[HSE06 with spin–orbit coupling] monoclinic Bi1 In1 S2 Se1 (No. 11), CB electrons: thermoelectric power at 600 K and a carrier density of 1e+18 cm⁻³ = -506 μV/K, thermoelectric power at 600 K and a carrier density of 1e+19 cm⁻³ = -312 μV/K, thermoelectric power at 600 K and a carrier density of 1e+20 cm⁻³ = -145 μV/K, thermoelectric power at 600 K and a carrier density of 1e+21 cm⁻³ = -30 μV/K
[HSE06 with spin–orbit coupling] tetragonal Al2 Ge1 Se1 (No. 122), CB electrons: thermoelectric power at 600 K and a carrier density of 1e+18 cm⁻³ = -546 μV/K, thermoelectric power at 600 K and a carrier density of 1e+19 cm⁻³ = -350 μV/K, thermoelectric power at 600 K and a carrier density of 1e+20 cm⁻³ = -172 μV/K, thermoelectric power at 600 K and a carrier density of 1e+21 cm⁻³ = -60 μV/K
[r2SCAN with spin–orbit coupling] triclinic Cr1 N3 Sr2 (No. 2), mobile holes (h⁺) (remark: The undoped crystal's own electrons and holes change the coefficient by 10 μV/K or more up to 10¹⁸ per cm³ at 600 K and up to 10¹⁹ at 900 K, and the second set's often at heavier doping and lower temperature too. Those values, of which some even have their sign reversed, hang on the gap, and on giving electrons and holes the same relaxation time. r2SCAN usually makes a gap too narrow. HSE06 gives these bands a gap of 1.94 eV): thermoelectric power at 600 K and a carrier density of 1e+18 cm⁻³ = 717 μV/K, thermoelectric power at 600 K and a carrier density of 1e+19 cm⁻³ = 574 μV/K, thermoelectric power at 600 K and a carrier density of 1e+20 cm⁻³ = 375 μV/K, thermoelectric power at 600 K and a carrier density of 1e+21 cm⁻³ = 172 μV/K
[r2SCAN with spin–orbit coupling] monoclinic Bi1 F1 O3 S1 (No. 11), CB electrons: thermoelectric power at 600 K and a carrier density of 1e+18 cm⁻³ = -676 μV/K, thermoelectric power at 600 K and a carrier density of 1e+19 cm⁻³ = -478 μV/K, thermoelectric power at 600 K and a carrier density of 1e+20 cm⁻³ = -284 μV/K, thermoelectric power at 600 K and a carrier density of 1e+21 cm⁻³ = -118 μV/K
[r2SCAN with spin–orbit coupling] tetragonal Bi2 Hf2 Ni4 Sb2 Zr1 (No. 121), CB electrons (remark: The undoped crystal's own electrons and holes change the coefficient by 10 μV/K or more up to 10¹⁸ per cm³ at 600 K and up to 10¹⁹ at 900 K, and the second set's often at heavier doping and lower temperature too. Those values hang on the gap, and on giving electrons and holes the same relaxation time. HSE06 gives these bands a gap of 0.61 eV): thermoelectric power at 600 K and a carrier density of 1e+18 cm⁻³ = -437 μV/K, thermoelectric power at 600 K and a carrier density of 1e+19 cm⁻³ = -460 μV/K, thermoelectric power at 600 K and a carrier density of 1e+20 cm⁻³ = -273 μV/K, thermoelectric power at 600 K and a carrier density of 1e+21 cm⁻³ = -115 μV/K
[r2SCAN with spin–orbit coupling] monoclinic Rb₂U₂O₇ (rubidium diuranate) (No. 14), mobile holes (h⁺): thermoelectric power at 600 K and a carrier density of 1e+18 cm⁻³ = 721 μV/K, thermoelectric power at 600 K and a carrier density of 1e+19 cm⁻³ = 523 μV/K, thermoelectric power at 600 K and a carrier density of 1e+20 cm⁻³ = 326 μV/K, thermoelectric power at 600 K and a carrier density of 1e+21 cm⁻³ = 138 μV/K
[r2SCAN with spin–orbit coupling] monoclinic CaLa₂B₁₀O₁₉ (lanthanum calcium borate) (No. 5), CB electrons (remark: The electrons are so heavy that they may hop rather than move in bands, which the calculation assumes): thermoelectric power at 600 K and a carrier density of 1e+18 cm⁻³ = -903 μV/K, thermoelectric power at 600 K and a carrier density of 1e+19 cm⁻³ = -704 μV/K, thermoelectric power at 600 K and a carrier density of 1e+20 cm⁻³ = -506 μV/K, thermoelectric power at 600 K and a carrier density of 1e+21 cm⁻³ = -307 μV/K
[HSE06 with spin–orbit coupling] orthorhombic Cs1 Na1 O3 Ti1 (No. 63), mobile holes (h⁺): thermoelectric power at 600 K and a carrier density of 1e+18 cm⁻³ = 776 μV/K, thermoelectric power at 600 K and a carrier density of 1e+19 cm⁻³ = 577 μV/K, thermoelectric power at 600 K and a carrier density of 1e+20 cm⁻³ = 379 μV/K, thermoelectric power at 600 K and a carrier density of 1e+21 cm⁻³ = 182 μV/K
[HSE06 with spin–orbit coupling] tetragonal In₂Te₅ (diindium pentatelluride) (No. 87), mobile holes (h⁺): thermoelectric power at 600 K and a carrier density of 1e+18 cm⁻³ = 678 μV/K, thermoelectric power at 600 K and a carrier density of 1e+19 cm⁻³ = 479 μV/K, thermoelectric power at 600 K and a carrier density of 1e+20 cm⁻³ = 283 μV/K, thermoelectric power at 600 K and a carrier density of 1e+21 cm⁻³ = 95 μV/K
[HSE06 with spin–orbit coupling] hexagonal B1 O3 P1 Sr3 (No. 194), CB electrons: thermoelectric power at 600 K and a carrier density of 1e+18 cm⁻³ = -458 μV/K, thermoelectric power at 600 K and a carrier density of 1e+19 cm⁻³ = -268 μV/K, thermoelectric power at 600 K and a carrier density of 1e+20 cm⁻³ = -140 μV/K, thermoelectric power at 600 K and a carrier density of 1e+21 cm⁻³ = -104 μV/K
[r2SCAN with spin–orbit coupling] monoclinic ordered Rb₀.₅Na₀.₅Li₃SiO₄ (No. 12), mobile holes (h⁺) (remark: The holes are so heavy that they may hop rather than move in bands, which the calculation assumes): thermoelectric power at 600 K and a carrier density of 1e+18 cm⁻³ = 780 μV/K, thermoelectric power at 600 K and a carrier density of 1e+19 cm⁻³ = 582 μV/K, thermoelectric power at 600 K and a carrier density of 1e+20 cm⁻³ = 383 μV/K, thermoelectric power at 600 K and a carrier density of 1e+21 cm⁻³ = 184 μV/K
[r2SCAN with spin–orbit coupling] Ba3BiN (P63/mmc), electrons (remark: The undoped crystal's own electrons and holes change the coefficient by 10 μV/K or more up to 10¹⁸ per cm³ at 900 K, and the second set's often at heavier doping and lower temperature too. Those values hang on the gap, and on giving electrons and holes the same relaxation time. r2SCAN usually makes a gap too narrow. HSE06 gives these bands a gap of 0.99 eV): thermoelectric power at 600 K and a carrier density of 1e+18 cm⁻³ = -574 μV/K, thermoelectric power at 600 K and a carrier density of 1e+19 cm⁻³ = -379 μV/K, thermoelectric power at 600 K and a carrier density of 1e+20 cm⁻³ = -201 μV/K, thermoelectric power at 600 K and a carrier density of 1e+21 cm⁻³ = -92 μV/K
[r2SCAN with spin–orbit coupling] orthorhombic ordered Ba₀.₅Ca₀.₅Al₂O₄ (No. 44), mobile holes (h⁺) (remark: The holes are so heavy that they may hop rather than move in bands, which the calculation assumes): thermoelectric power at 600 K and a carrier density of 1e+18 cm⁻³ = 815 μV/K, thermoelectric power at 600 K and a carrier density of 1e+19 cm⁻³ = 616 μV/K, thermoelectric power at 600 K and a carrier density of 1e+20 cm⁻³ = 418 μV/K, thermoelectric power at 600 K and a carrier density of 1e+21 cm⁻³ = 222 μV/K
[r2SCAN with spin–orbit coupling] LiHF2 (R-3m), holes (remark: The holes are so heavy that they may hop rather than move in bands, which the calculation assumes): thermoelectric power at 600 K and a carrier density of 1e+18 cm⁻³ = 904 μV/K, thermoelectric power at 600 K and a carrier density of 1e+19 cm⁻³ = 706 μV/K, thermoelectric power at 600 K and a carrier density of 1e+20 cm⁻³ = 507 μV/K, thermoelectric power at 600 K and a carrier density of 1e+21 cm⁻³ = 311 μV/K
[HSE06 with spin–orbit coupling] tetragonal Ga₂S₃ (gallium(III) sulfide) (No. 109), mobile holes (h⁺): thermoelectric power at 600 K and a carrier density of 1e+18 cm⁻³ = 688 μV/K, thermoelectric power at 600 K and a carrier density of 1e+19 cm⁻³ = 490 μV/K, thermoelectric power at 600 K and a carrier density of 1e+20 cm⁻³ = 296 μV/K, thermoelectric power at 600 K and a carrier density of 1e+21 cm⁻³ = 123 μV/K
[r2SCAN with spin–orbit coupling] orthorhombic Cd1 Cu2 Se2 Sn1 Te2 (No. 42), CB electrons (remark: The undoped crystal's own electrons and holes change the coefficient by 10 μV/K or more up to 10¹⁹ per cm³ at 300 K, up to 10¹⁹ at 600 K and up to 10²⁰ at 900 K, and the second set's often at heavier doping and lower temperature too. Those values hang on the overlap, and on giving electrons and holes the same relaxation time. r2SCAN can close a real gap. HSE06 gives these bands a gap of 0.39 eV): thermoelectric power at 600 K and a carrier density of 1e+18 cm⁻³ = -37 μV/K, thermoelectric power at 600 K and a carrier density of 1e+19 cm⁻³ = -60 μV/K, thermoelectric power at 600 K and a carrier density of 1e+20 cm⁻³ = -83 μV/K
[r2SCAN with spin–orbit coupling] orthorhombic Cu1 F1 S2 (No. 20), mobile holes (h⁺) (remark: The undoped crystal's own electrons and holes change the coefficient by 10 μV/K or more up to 10²¹ per cm³ at 300 K, up to 10²¹ at 600 K and up to 10²¹ at 900 K, and the second set's often at heavier doping and lower temperature too. Those values, of which some even have their sign reversed, hang on the overlap, and on giving electrons and holes the same relaxation time. r2SCAN can close a real gap. HSE06 gives these bands no gap): thermoelectric power at 600 K and a carrier density of 1e+18 cm⁻³ = -8 μV/K, thermoelectric power at 600 K and a carrier density of 1e+19 cm⁻³ = -8 μV/K, thermoelectric power at 600 K and a carrier density of 1e+20 cm⁻³ = -8 μV/K, thermoelectric power at 600 K and a carrier density of 1e+21 cm⁻³ = -4 μV/K
[HSE06 with spin–orbit coupling] monoclinic Bi3 S6 Sc1 (No. 11), CB electrons: thermoelectric power at 600 K and a carrier density of 1e+18 cm⁻³ = -562 μV/K, thermoelectric power at 600 K and a carrier density of 1e+19 cm⁻³ = -365 μV/K, thermoelectric power at 600 K and a carrier density of 1e+20 cm⁻³ = -182 μV/K
[HSE06 with spin–orbit coupling] elpasolite Cs₂KScCl₆ (No. 225), mobile holes (h⁺): thermoelectric power at 600 K and a carrier density of 1e+18 cm⁻³ = 798 μV/K, thermoelectric power at 600 K and a carrier density of 1e+19 cm⁻³ = 599 μV/K, thermoelectric power at 600 K and a carrier density of 1e+20 cm⁻³ = 401 μV/K, thermoelectric power at 600 K and a carrier density of 1e+21 cm⁻³ = 202 μV/K
[r2SCAN with spin–orbit coupling] sulphohalite (Na₆(SO₄)₂ClF), mobile holes (h⁺) (remark: The holes are so heavy that they may hop rather than move in bands, which the calculation assumes): thermoelectric power at 600 K and a carrier density of 1e+18 cm⁻³ = 929 μV/K, thermoelectric power at 600 K and a carrier density of 1e+19 cm⁻³ = 731 μV/K, thermoelectric power at 600 K and a carrier density of 1e+20 cm⁻³ = 532 μV/K, thermoelectric power at 600 K and a carrier density of 1e+21 cm⁻³ = 331 μV/K
[HSE06 with spin–orbit coupling] monoclinic As1 O4 Zr1 (No. 8), CB electrons: thermoelectric power at 600 K and a carrier density of 1e+18 cm⁻³ = -704 μV/K, thermoelectric power at 600 K and a carrier density of 1e+19 cm⁻³ = -506 μV/K, thermoelectric power at 600 K and a carrier density of 1e+20 cm⁻³ = -311 μV/K, thermoelectric power at 600 K and a carrier density of 1e+21 cm⁻³ = -130 μV/K
[HSE06 with spin–orbit coupling] monoclinic Li1 S2 Sb1 (No. 15), CB electrons: thermoelectric power at 600 K and a carrier density of 1e+18 cm⁻³ = -624 μV/K, thermoelectric power at 600 K and a carrier density of 1e+19 cm⁻³ = -426 μV/K, thermoelectric power at 600 K and a carrier density of 1e+20 cm⁻³ = -234 μV/K, thermoelectric power at 600 K and a carrier density of 1e+21 cm⁻³ = -77 μV/K
[HSE06 with spin–orbit coupling] rhombohedral Cd1 Ga4 S1 Sb4 (No. 160), mobile holes (h⁺): thermoelectric power at 600 K and a carrier density of 1e+18 cm⁻³ = 394 μV/K, thermoelectric power at 600 K and a carrier density of 1e+19 cm⁻³ = 205 μV/K, thermoelectric power at 600 K and a carrier density of 1e+20 cm⁻³ = 81 μV/K
[r2SCAN with spin–orbit coupling] WO2(TeO3) (Cc), electrons: thermoelectric power at 600 K and a carrier density of 1e+18 cm⁻³ = -780 μV/K, thermoelectric power at 600 K and a carrier density of 1e+19 cm⁻³ = -582 μV/K, thermoelectric power at 600 K and a carrier density of 1e+20 cm⁻³ = -384 μV/K, thermoelectric power at 600 K and a carrier density of 1e+21 cm⁻³ = -189 μV/K
[HSE06 with spin–orbit coupling] rhombohedral CsBO₂ (cesium metaborate) (No. 167), mobile holes (h⁺) (remark: The holes are so heavy that they may hop rather than move in bands, which the calculation assumes): thermoelectric power at 600 K and a carrier density of 1e+18 cm⁻³ = 784 μV/K, thermoelectric power at 600 K and a carrier density of 1e+19 cm⁻³ = 586 μV/K, thermoelectric power at 600 K and a carrier density of 1e+20 cm⁻³ = 387 μV/K, thermoelectric power at 600 K and a carrier density of 1e+21 cm⁻³ = 182 μV/K
[r2SCAN with spin–orbit coupling] monoclinic Ir1 Sb2 (No. 14), CB electrons (remark: The undoped crystal's own electrons and holes change the coefficient by 10 μV/K or more up to 10¹⁸ per cm³ at 600 K and up to 10²⁰ at 900 K, and the second set's often at heavier doping and lower temperature too. Those values, of which some even have their sign reversed, hang on the gap, and on giving electrons and holes the same relaxation time. HSE06 gives these bands a gap of 0.81 eV): thermoelectric power at 600 K and a carrier density of 1e+18 cm⁻³ = -265 μV/K, thermoelectric power at 600 K and a carrier density of 1e+19 cm⁻³ = -503 μV/K, thermoelectric power at 600 K and a carrier density of 1e+20 cm⁻³ = -317 μV/K, thermoelectric power at 600 K and a carrier density of 1e+21 cm⁻³ = -132 μV/K
[r2SCAN with spin–orbit coupling] orthorhombic Sr(N₃)₂ (strontium azide) (No. 70), mobile holes (h⁺) (remark: The holes are so heavy that they may hop rather than move in bands, which the calculation assumes): thermoelectric power at 600 K and a carrier density of 1e+18 cm⁻³ = 842 μV/K, thermoelectric power at 600 K and a carrier density of 1e+19 cm⁻³ = 643 μV/K, thermoelectric power at 600 K and a carrier density of 1e+20 cm⁻³ = 445 μV/K, thermoelectric power at 600 K and a carrier density of 1e+21 cm⁻³ = 247 μV/K
[HSE06 with spin–orbit coupling] monoclinic F13 Na5 Zr2 (No. 12), CB electrons (remark: The electrons are so heavy that they may hop rather than move in bands, which the calculation assumes): thermoelectric power at 600 K and a carrier density of 1e+18 cm⁻³ = -773 μV/K, thermoelectric power at 600 K and a carrier density of 1e+19 cm⁻³ = -574 μV/K, thermoelectric power at 600 K and a carrier density of 1e+20 cm⁻³ = -376 μV/K, thermoelectric power at 600 K and a carrier density of 1e+21 cm⁻³ = -177 μV/K
[r2SCAN with spin–orbit coupling] rhombohedral Sb1 Sc1 Se3 (No. 160), mobile holes (h⁺) (remark: The undoped crystal's own electrons and holes change the coefficient by 10 μV/K or more up to 10¹⁸ per cm³ at 900 K, and the second set's often at heavier doping and lower temperature too. Those values hang on the gap, and on giving electrons and holes the same relaxation time. r2SCAN usually makes a gap too narrow. HSE06 gives these bands a gap of 0.98 eV): thermoelectric power at 600 K and a carrier density of 1e+18 cm⁻³ = 544 μV/K, thermoelectric power at 600 K and a carrier density of 1e+19 cm⁻³ = 348 μV/K, thermoelectric power at 600 K and a carrier density of 1e+20 cm⁻³ = 168 μV/K, thermoelectric power at 600 K and a carrier density of 1e+21 cm⁻³ = 41 μV/K
[r2SCAN with spin–orbit coupling] orthorhombic Ca2 Cd1 P2 (No. 36), CB electrons: thermoelectric power at 600 K and a carrier density of 1e+18 cm⁻³ = -603 μV/K, thermoelectric power at 600 K and a carrier density of 1e+19 cm⁻³ = -407 μV/K, thermoelectric power at 600 K and a carrier density of 1e+20 cm⁻³ = -224 μV/K, thermoelectric power at 600 K and a carrier density of 1e+21 cm⁻³ = -83 μV/K
[r2SCAN with spin–orbit coupling] monoclinic Li3 O6 Sb1 Zn2 (No. 12), mobile holes (h⁺): thermoelectric power at 600 K and a carrier density of 1e+18 cm⁻³ = 840 μV/K, thermoelectric power at 600 K and a carrier density of 1e+19 cm⁻³ = 642 μV/K, thermoelectric power at 600 K and a carrier density of 1e+20 cm⁻³ = 444 μV/K, thermoelectric power at 600 K and a carrier density of 1e+21 cm⁻³ = 253 μV/K
[r2SCAN with spin–orbit coupling] cubic Bi1 Na3 O3 (No. 217), mobile holes (h⁺) (remark: The holes are so heavy that they may hop rather than move in bands, which the calculation assumes): thermoelectric power at 600 K and a carrier density of 1e+18 cm⁻³ = 843 μV/K, thermoelectric power at 600 K and a carrier density of 1e+19 cm⁻³ = 645 μV/K, thermoelectric power at 600 K and a carrier density of 1e+20 cm⁻³ = 446 μV/K, thermoelectric power at 600 K and a carrier density of 1e+21 cm⁻³ = 244 μV/K